DFT results

formula; space group; functional; result
Mg3Ni2In7; Cmmm; r²SCAN; "energy above hull 61 meV/atom; cohesive energy 2.71 eV/atom; states at Fermi level 0.41 per eV per atom; unenhanced Sommerfeld coefficient 11.5 mJ/(mol K²); density 6.44 g/cm³"
ScTiAu4; P4/mmm; r²SCAN; "energy above hull 6 meV/atom; cohesive energy 4.41 eV/atom; states at Fermi level 0.34 per eV per atom; unenhanced Sommerfeld coefficient 4.86 mJ/(mol K²); density 13.89 g/cm³; formation energy with spin-orbit coupling -0.702 eV/atom"
triclinic Ag4Br5Cl2; P-1; r2SCAN+rVV10; "energy above hull 75 meV/atom; cohesive energy 2.41 eV/atom; states at Fermi level 0.46 per eV per atom; unenhanced Sommerfeld coefficient 11.9 mJ/(mol K²); density 5.04 g/cm³"
tetragonal LaRhAl4Si2; P4/mmm; r²SCAN; "energy above hull 0.0 meV/atom; cohesive energy 4.82 eV/atom; states at Fermi level 0.31 per eV per atom; unenhanced Sommerfeld coefficient 5.76 mJ/(mol K²); density 4.64 g/cm³"
hexagonal V4InGaC2; P-6m2; r²SCAN; "energy above hull 6 meV/atom; cohesive energy 5.40 eV/atom; states at Fermi level 0.61 per eV per atom; unenhanced Sommerfeld coefficient 11.44 mJ/(mol K²); density 6.84 g/cm³"
Ba2LaHfO6; C2/m; r²SCAN; "energy above hull 127 meV/atom; cohesive energy 6.36 eV/atom; states at Fermi level 0.65 per eV per atom; unenhanced Sommerfeld coefficient 15.3 mJ/(mol K²); density 6.85 g/cm³; formation energy with spin-orbit coupling -3.221 eV/atom"
monoclinic Sr2ZnIn2; C2/m; r²SCAN; "energy above hull 26 meV/atom; cohesive energy 2.44 eV/atom; states at Fermi level 0.69 per eV per atom; unenhanced Sommerfeld coefficient 8.15 mJ/(mol K²); density 5.14 g/cm³"
Sc2HfZn8; C2/m; r²SCAN; "energy above hull 81 meV/atom; cohesive energy 2.64 eV/atom; states at Fermi level 0.43 per eV per atom; unenhanced Sommerfeld coefficient 11.1 mJ/(mol K²); density 7.40 g/cm³; formation energy with spin-orbit coupling -0.258 eV/atom"